Formula & Symmetry & Functional & Result \\
\hline
monoclinic C$_{2}$H$_{6}$N$_{4}$Se$_{2}$ & P2$_{1}$/c, no. 14 & rVV10 & unit cell volume (28 atoms) 319.0 Å³ \\
AuCu3-type YSn3 & Pm-3m & HSE12s & unit cell volume 103.3 Å³; number of atoms in the cell 4 \\
FrScSe2 & P63/mmc & HSE06 & cell volume V (Z = 2) 239.3 Å³; volume per atom 29.92 Å³ \\
tetragonal Ag$_{3}$Au$_{4}$Pd & I4/mmm, no. 139 & EAM (force field) & cell volume 264.2 Å³; number of atoms in the cell 16 \\
SrCu3Ge4O12 & Im-3 & r²SCAN & conventional cell volume 384.6 Å³; number of formula units Z 2; volume per atom 9.615 Å³ \\
orthorhombic SnCdCuO$_{4}$ & Imma, no. 74 & r²SCAN & unit cell volume 357.8 Å³; number of formula units Z 4 \\
CaF2-type Ga$_{2}$Pt & - & PBEsol & cell volume V 207.2 Å³; number of formula units Z 4; volume per atom 17.26 Å³ \\
LiPt2Be & Fm-3m & r²SCAN & volume of the unit cell (Z = 4) 185.9 Å³ \\